Computed values

We ran DFT (r2SCAN) on CrAu3 [Pm-3m] (+1% biaxial strain in the (001) plane) and found that its density of states N(E) averaged over approximately EF ± 0.2 eV is 0.335 states/eV per atom, its Fermi velocity averaged over the Fermi surface is 6.762 10⁵ m/s, its spin polarisation of the electronic states near the Fermi level is -14.79 %, its largest on-site spin moment is 4.074 Bohr magnetons, its mL (most magnetic element) is -0.025 Bohr magnetons and its strain energy is 1.179 meV/atom.

When the La3Au2As4 (110) surface [#12] (7.9 Å thick film) is calculated with DFT (r2SCAN), the density of states N(E) averaged over approximately EF ± 0.2 eV is 0.365 states/eV per atom.

We ran hybrid DFT (HSE06) on MoRh [#65] (in the unit cell of VRh) and found that its density of states N(E) averaged over approximately EF ± 0.2 eV is 0.591 states/eV per atom and its Fermi velocity averaged over the Fermi surface is 4.454 10⁵ m/s.

We ran DFT (r2SCAN) on MnSnGe [#107] and found that its density of states N(E) averaged over approximately EF ± 0.2 eV is 0.475 states/eV per atom, its Fermi velocity averaged over the Fermi surface is 7.369 10⁵ m/s, its spin polarisation of the electronic states near the Fermi level is -5.72 % and its largest on-site spin moment is 3.480 Bohr magnetons.

When Al2RuCu [#225] is calculated with DFT (PBEsol), the density of states N(E) averaged over approximately EF ± 0.2 eV is 0.398 states/eV per atom, the Fermi velocity averaged over the Fermi surface is 6.908 10⁵ m/s, the Hill-averaged shear modulus GH is 56.49 GPa, the VRH-averaged elastic modulus E is 153.0 GPa, the elastic modulus C11 is 200.9 GPa and the elastic modulus C12 is 162.4 GPa.

We ran hybrid DFT (HSE06) on YTiNb2Ge2 [#99] (in the unit cell of YScNb2Ge2) and found that its density of states N(E) averaged over approximately EF ± 0.2 eV is 0.637 states/eV per atom.

We ran DFT (r2SCAN) on the (10-11) surface of Co2CuSn4 [R-3m] (7.0 Å film) and found that its density of states N(E) averaged over approximately EF ± 0.2 eV is 0.693 states/eV per atom.

When Sn3Se3S2Te [Cm] (on the lattice of W3Se3S2Te) is calculated with DFT (LDA), the density of states N(E) averaged over approximately EF ± 0.2 eV is 0.362 states/eV per atom.

We ran r2SCAN+rVV10 on Zr3Se4Te2 [#156] and found that its density of states N(E) averaged over approximately EF ± 0.2 eV is 0.156 states/eV per atom.

When YHfPtPd [#216] is calculated with BLYP, the density of states N(E) averaged over approximately EF ± 0.2 eV is 0.874 states/eV per atom and the Fermi velocity averaged over the Fermi surface is 4.347 10⁵ m/s.

We ran HSEsol on V2Nb2CN3 [#99] (in the unit cell of Ti2Nb2CN3) and found that its density of states N(E) averaged over approximately EF ± 0.2 eV is 0.548 states/eV per atom.

When CrPt3 [#139] is calculated with DFT (r2SCAN), the density of states N(E) averaged over approximately EF ± 0.2 eV is 1.314 states/eV per atom, the spin polarisation of the electronic states near the Fermi level is 43.76 % and the largest on-site spin moment is 3.172 Bohr magnetons. Measurements on CrPt3 (Pm-3m) find an ordered moment of 2.22 μB (for Cr, 300 K, ordered alloy).

We ran DFT (LDA) on CsCl-type PdIn and found that its density of states N(E) averaged over approximately EF ± 0.2 eV is 0.377 states/eV per atom and its Fermi velocity averaged over the Fermi surface is 9.341 10⁵ m/s.

We ran DFT (PBEsol) on AgCu2SbTe4 [#121] (under an applied pressure of 2 GPa) and found that its density of states N(E) averaged over approximately EF ± 0.2 eV is 0.243 states/eV per atom.

We ran r2SCAN+rVV10 on TaAgCu4 [#216] and found that its density of states N(E) averaged over approximately EF ± 0.2 eV is 0.237 states/eV per atom.

We ran N12 on a (11-20)-cut slab of IrRhNi2Al4 (approximately 8 Å thick, {110} in cubic notation) and found that its density of states N(E) averaged over approximately EF ± 0.2 eV is 0.440 states/eV per atom.

We ran DFT (PBEsol) on MoGe [P213] and found that its density of states N(E) averaged over approximately EF ± 0.2 eV is 0.735 states/eV per atom.

When PuRu [Pm-3m] (+2.4% uniaxial strain along [110]) is calculated with DFT (PBEsol) (remark: doubtful), the density of states N(E) averaged over approximately EF ± 0.2 eV is 2.439 states/eV per atom, the Fermi velocity averaged over the Fermi surface is 1.696 10⁵ m/s, the spin polarisation of the electronic states near the Fermi level is 79.86 %, the largest on-site spin moment is 4.421 Bohr magnetons, the strain energy is 0.132 meV/atom and the uniaxial stress (tension positive) is 0.478 GPa.

When Ni3Au [Pm-3m] is calculated with WC, the density of states N(E) averaged over approximately EF ± 0.2 eV is 1.659 states/eV per atom, the Fermi velocity averaged over the Fermi surface is 2.228 10⁵ m/s, the spin polarisation of the electronic states near the Fermi level is -76.81 % and the largest on-site spin moment is 0.544 Bohr magnetons.

When TaMn4Pt [#216] is calculated with r2SCAN+rVV10 (remark: doubtful: the average over energy may be far from the value at the Fermi level itself, and can even change the other way), the density of states N(E) averaged over approximately EF ± 0.2 eV is 1.199 states/eV per atom.

We ran MS-B86bl on AuZn4 [#139] and found that its density of states N(E) averaged over approximately EF ± 0.2 eV is 0.237 states/eV per atom.

When the (110) surface of W5As4 [I4/m] (20.3 Å film) is calculated with optPBE-vdW, the density of states N(E) averaged over approximately EF ± 0.2 eV is 0.474 states/eV per atom.

When BaAg2Sn2 [I4/mmm] is calculated with WC, the density of states N(E) averaged over approximately EF ± 0.2 eV is 0.372 states/eV per atom.

We ran WC on Rh2Sn3Pb [#42] and found that its density of states N(E) averaged over approximately EF ± 0.2 eV is 0.436 states/eV per atom.

When TaNb7 [I4/mmm] is calculated with hybrid DFT (HSE06), the density of states N(E) averaged over approximately EF ± 0.2 eV is 1.212 states/eV per atom.

When Hf2NbIn [P4/mmm] is calculated with hybrid DFT (HSE06), the density of states N(E) averaged over approximately EF ± 0.2 eV is 0.653 states/eV per atom.

We ran TPSS on ordered W0.5Mo0.5Pt2 [#123] (uniaxially strained by +2.4% along [001]) and found that its density of states N(E) averaged over approximately EF ± 0.2 eV is 0.673 states/eV per atom and its uniaxial stress (tension positive) is 7.252 GPa.

We ran optB88-vdW on ordered TiS1.5Se0.5 [#6] and found that its density of states N(E) averaged over approximately EF ± 0.2 eV is 0.197 states/eV per atom.

We ran MS1 on WRh2Co [#63] and found that its density of states N(E) averaged over approximately EF ± 0.2 eV is 0.828 states/eV per atom.

We ran DFT (PBEsol) on AuAg6 [#166] (under an applied pressure of 10 GPa) and found that its density of states N(E) averaged over approximately EF ± 0.2 eV is 0.262 states/eV per atom.

When ordered Sn0.5Ge0.5N [#194] is calculated with DFT (PBEsol), the density of states N(E) averaged over approximately EF ± 0.2 eV is 0.089 states/eV per atom.

When BaPd2AsSb [#139] (strained +6.75% in shear between [001] and [110]) is calculated with DFT (PBEsol), the density of states N(E) averaged over approximately EF ± 0.2 eV is 0.464 states/eV per atom, the strain energy is 14.12 meV/atom and the shear stress τ is 2.991 GPa.